Crystal	Symmetry	System	Functional	Remark	Result
Ba3SrSn2	Ibam	holes	HSE06 with spin–orbit coupling	-	thermopower S with 1e+18 carriers/cm³ at 900 K 43 uV/K; thermopower S with 1e+19 carriers/cm³ at 900 K 143 uV/K; thermopower S with 1e+20 carriers/cm³ at 900 K 190 uV/K; thermopower S with 1e+21 carriers/cm³ at 900 K 64 uV/K
ScAlO3 perovskite	-	conduction-band electrons	HSE06 with spin–orbit coupling	-	thermopower S with 1e+18 carriers/cm³ at 900 K -842 uV/K; thermopower S with 1e+19 carriers/cm³ at 900 K -644 uV/K; thermopower S with 1e+20 carriers/cm³ at 900 K -446 uV/K; thermopower S with 1e+21 carriers/cm³ at 900 K -250 uV/K
CaSnSiO5	C2/c	holes	HSE06 with spin–orbit coupling	-	thermopower S with 1e+18 carriers/cm³ at 900 K 783 uV/K; thermopower S with 1e+19 carriers/cm³ at 900 K 584 uV/K; thermopower S with 1e+20 carriers/cm³ at 900 K 386 uV/K; thermopower S with 1e+21 carriers/cm³ at 900 K 186 uV/K
RbAuF4	#140	holes in the valence band	HSE06 with spin–orbit coupling	The holes are so heavy that they may hop rather than move in bands, which the calculation assumes	thermopower S with 1e+18 carriers/cm³ at 900 K 843 uV/K; thermopower S with 1e+19 carriers/cm³ at 900 K 644 uV/K; thermopower S with 1e+20 carriers/cm³ at 900 K 446 uV/K; thermopower S with 1e+21 carriers/cm³ at 900 K 243 uV/K
ZnPSeS2	#12	holes in the valence band	r2SCAN with spin–orbit coupling	-	thermopower S with 1e+18 carriers/cm³ at 900 K 708 uV/K; thermopower S with 1e+19 carriers/cm³ at 900 K 510 uV/K; thermopower S with 1e+20 carriers/cm³ at 900 K 313 uV/K; thermopower S with 1e+21 carriers/cm³ at 900 K 130 uV/K
NiP2Se6	#5	holes in the valence band	HSE06 with spin–orbit coupling	-	thermopower S with 1e+18 carriers/cm³ at 900 K 72 uV/K; thermopower S with 1e+19 carriers/cm³ at 900 K 243 uV/K; thermopower S with 1e+20 carriers/cm³ at 900 K 273 uV/K; thermopower S with 1e+21 carriers/cm³ at 900 K 134 uV/K
Ba2Zn3As2O2	#139	conduction-band electrons	HSE06 with spin–orbit coupling	-	thermopower S with 1e+18 carriers/cm³ at 900 K -510 uV/K; thermopower S with 1e+19 carriers/cm³ at 900 K -323 uV/K; thermopower S with 1e+20 carriers/cm³ at 900 K -144 uV/K
perovskite CaPbO3	-	holes in the valence band	HSE06 with spin–orbit coupling	-	thermopower S with 1e+18 carriers/cm³ at 900 K 783 uV/K; thermopower S with 1e+19 carriers/cm³ at 900 K 584 uV/K; thermopower S with 1e+20 carriers/cm³ at 900 K 387 uV/K; thermopower S with 1e+21 carriers/cm³ at 900 K 196 uV/K
Ba2GaTaO6	#225	conduction-band electrons	r2SCAN with spin–orbit coupling	-	thermopower S with 1e+18 carriers/cm³ at 900 K -813 uV/K; thermopower S with 1e+19 carriers/cm³ at 900 K -615 uV/K; thermopower S with 1e+20 carriers/cm³ at 900 K -417 uV/K; thermopower S with 1e+21 carriers/cm³ at 900 K -224 uV/K
Ca4Mg[B4O6(OH)6](CO3)2	C2/m	holes	r2SCAN with spin–orbit coupling	The holes are so heavy that they may hop rather than move in bands, which the calculation assumes	thermopower S with 1e+18 carriers/cm³ at 900 K 796 uV/K; thermopower S with 1e+19 carriers/cm³ at 900 K 597 uV/K; thermopower S with 1e+20 carriers/cm³ at 900 K 399 uV/K; thermopower S with 1e+21 carriers/cm³ at 900 K 203 uV/K
YAuO2	#166	conduction-band electrons	HSE06 with spin–orbit coupling	-	thermopower S with 1e+18 carriers/cm³ at 900 K -642 uV/K; thermopower S with 1e+19 carriers/cm³ at 900 K -445 uV/K; thermopower S with 1e+20 carriers/cm³ at 900 K -251 uV/K; thermopower S with 1e+21 carriers/cm³ at 900 K -93 uV/K
NbNiTe5	Cmcm	electrons	r2SCAN with spin–orbit coupling	The undoped crystal's own electrons and holes change the coefficient by 10 μV/K or more up to 10²⁰ per cm³ at 300 K, up to 10²¹ at 600 K and up to 10²¹ at 900 K, and the second set's often at heavier doping and lower temperature too. Those values hang on the overlap, and on giving electrons and holes the same relaxation time. r2SCAN can close a real gap. HSE06 gives these bands no gap	thermopower S with 1e+18 carriers/cm³ at 900 K -2 uV/K; thermopower S with 1e+19 carriers/cm³ at 900 K -2 uV/K; thermopower S with 1e+20 carriers/cm³ at 900 K -2 uV/K; thermopower S with 1e+21 carriers/cm³ at 900 K -5 uV/K
defect chalcopyrite HgIn2Se4	-	conduction-band electrons	HSE06 with spin–orbit coupling	-	thermopower S with 1e+18 carriers/cm³ at 900 K -386 uV/K; thermopower S with 1e+19 carriers/cm³ at 900 K -199 uV/K; thermopower S with 1e+20 carriers/cm³ at 900 K -70 uV/K
NaY(PO4)F	#12	holes in the valence band	HSE06 with spin–orbit coupling	The holes are so heavy that they may hop rather than move in bands, which the calculation assumes	thermopower S with 1e+18 carriers/cm³ at 900 K 900 uV/K; thermopower S with 1e+19 carriers/cm³ at 900 K 702 uV/K; thermopower S with 1e+20 carriers/cm³ at 900 K 504 uV/K; thermopower S with 1e+21 carriers/cm³ at 900 K 305 uV/K
CaMgZnF6	P-31c	electrons	r2SCAN with spin–orbit coupling	-	thermopower S with 1e+18 carriers/cm³ at 900 K -564 uV/K; thermopower S with 1e+19 carriers/cm³ at 900 K -367 uV/K; thermopower S with 1e+20 carriers/cm³ at 900 K -183 uV/K
In6S7	#11	conduction-band electrons	HSE06 with spin–orbit coupling	-	thermopower S with 1e+18 carriers/cm³ at 900 K -499 uV/K; thermopower S with 1e+19 carriers/cm³ at 900 K -409 uV/K; thermopower S with 1e+20 carriers/cm³ at 900 K -227 uV/K; thermopower S with 1e+21 carriers/cm³ at 900 K -77 uV/K
Sr2TeF2	#139	holes in the valence band	HSE06 with spin–orbit coupling	-	thermopower S with 1e+18 carriers/cm³ at 900 K 771 uV/K; thermopower S with 1e+19 carriers/cm³ at 900 K 573 uV/K; thermopower S with 1e+20 carriers/cm³ at 900 K 374 uV/K; thermopower S with 1e+21 carriers/cm³ at 900 K 177 uV/K
SmOCl	P4/nmm	electrons	r2SCAN with spin–orbit coupling	-	thermopower S with 1e+18 carriers/cm³ at 900 K -574 uV/K; thermopower S with 1e+19 carriers/cm³ at 900 K -377 uV/K; thermopower S with 1e+20 carriers/cm³ at 900 K -201 uV/K; thermopower S with 1e+21 carriers/cm³ at 900 K -135 uV/K
K2NaInAs2	#72	conduction-band electrons	r2SCAN with spin–orbit coupling	-	thermopower S with 1e+18 carriers/cm³ at 900 K -442 uV/K; thermopower S with 1e+19 carriers/cm³ at 900 K -259 uV/K; thermopower S with 1e+20 carriers/cm³ at 900 K -156 uV/K
Ba5Cd2Sb4O2	#12	conduction-band electrons	HSE06 with spin–orbit coupling	-	thermopower S with 1e+18 carriers/cm³ at 900 K -140 uV/K; thermopower S with 1e+19 carriers/cm³ at 900 K -235 uV/K; thermopower S with 1e+20 carriers/cm³ at 900 K -174 uV/K
ordered Ga0.75Al0.25N	#8	conduction-band electrons	HSE06 with spin–orbit coupling	-	thermopower S with 1e+18 carriers/cm³ at 900 K -451 uV/K; thermopower S with 1e+19 carriers/cm³ at 900 K -258 uV/K; thermopower S with 1e+20 carriers/cm³ at 900 K -98 uV/K
DyAs	#225	conduction-band electrons	DFT-HSE06	-	thermopower S with 1e+18 carriers/cm³ at 900 K -13 uV/K; thermopower S with 1e+19 carriers/cm³ at 900 K -14 uV/K; thermopower S with 1e+20 carriers/cm³ at 900 K -17 uV/K; thermopower S with 1e+21 carriers/cm³ at 900 K -36 uV/K
SrCu2F8	#97	conduction-band electrons	HSE06 with spin–orbit coupling	The electrons are so heavy that they may hop rather than move in bands, which the calculation assumes	thermopower S with 1e+18 carriers/cm³ at 900 K -835 uV/K; thermopower S with 1e+19 carriers/cm³ at 900 K -637 uV/K; thermopower S with 1e+20 carriers/cm³ at 900 K -438 uV/K; thermopower S with 1e+21 carriers/cm³ at 900 K -239 uV/K
Ag2AuAlF6	#12	holes in the valence band	r2SCAN with spin–orbit coupling	-	thermopower S with 1e+18 carriers/cm³ at 900 K 857 uV/K; thermopower S with 1e+19 carriers/cm³ at 900 K 659 uV/K; thermopower S with 1e+20 carriers/cm³ at 900 K 461 uV/K; thermopower S with 1e+21 carriers/cm³ at 900 K 262 uV/K
barytocalcite BaCa(CO3)2	-	holes in the valence band	r2SCAN with spin–orbit coupling	-	thermopower S with 1e+18 carriers/cm³ at 900 K 774 uV/K; thermopower S with 1e+19 carriers/cm³ at 900 K 576 uV/K; thermopower S with 1e+20 carriers/cm³ at 900 K 378 uV/K; thermopower S with 1e+21 carriers/cm³ at 900 K 187 uV/K
Ba3AlSb3	Cmce	holes	HSE06 with spin–orbit coupling	-	thermopower S with 1e+18 carriers/cm³ at 900 K 335 uV/K; thermopower S with 1e+19 carriers/cm³ at 900 K 455 uV/K; thermopower S with 1e+20 carriers/cm³ at 900 K 269 uV/K; thermopower S with 1e+21 carriers/cm³ at 900 K 95 uV/K
ordered Ba0.2Sr0.8O	#12	conduction-band electrons	r2SCAN with spin–orbit coupling	-	thermopower S with 1e+18 carriers/cm³ at 900 K -661 uV/K; thermopower S with 1e+19 carriers/cm³ at 900 K -463 uV/K; thermopower S with 1e+20 carriers/cm³ at 900 K -269 uV/K; thermopower S with 1e+21 carriers/cm³ at 900 K -100 uV/K
Ba3V4O13	#15	conduction-band electrons	r2SCAN with spin–orbit coupling	The electrons are so heavy that they may hop rather than move in bands, which the calculation assumes	thermopower S with 1e+18 carriers/cm³ at 900 K -764 uV/K; thermopower S with 1e+19 carriers/cm³ at 900 K -566 uV/K; thermopower S with 1e+20 carriers/cm³ at 900 K -367 uV/K; thermopower S with 1e+21 carriers/cm³ at 900 K -159 uV/K